First-principles data

Crystal & Symmetry & Theory & Result \\
\hline
Cd1 O6 Se1 Sn1 & P312, #149 & GGA-PBEsol & unit cell volume 109.8 Å³; number of formula units Z 1; volume per atom 12.20 Å³ \\
Ta-Nb-Mn compound TaNbMn & Ima2, #46 & r²SCAN+rVV10 & cell volume V (Z = 4) 188.9 Å³ \\